Computed values

Cr1 Ir7 (Fm-3m) was studied in DFT (LDA), where its density of states within about 0.2 eV of the Fermi level equals 0.874 states/eV per atom, its spin polarisation near the Fermi level equals 12.10 %, its shear modulus (Hill average) equals 248.9 GPa, its Young's modulus (Hill average) equals 614.1 GPa, its elastic constant C11 equals 648.0 GPa and its elastic constant C12 equals 252.1 GPa.
Br6 Hg2 Li1 Rb1 (P1) was studied in r2SCAN+rVV10, where its volume equals 32.7 Å³ per atom.
Ba2 Mg1 N3 Sm1 (P-6m2) was studied in DFT (r2SCAN) (remark: 4f moments left out), where its net moment equals 0.00 μB per atom.
In7 Sn1 Sr2 (P-4m2) was studied in DFT (r2SCAN), where its field gradient Vzz (Sr) equals 0.94 ×10²¹ V/m², its field gradient's asymmetry (Sr) equals 0.41, its quadrupole coupling size (Sr) equals 6.95 MHz, its highest NQR line (Sr) equals 1.14 MHz, its field gradient Vzz (Sn) equals -11.8 ×10²¹ V/m² and its field gradient's asymmetry (Sn) equals 0.00.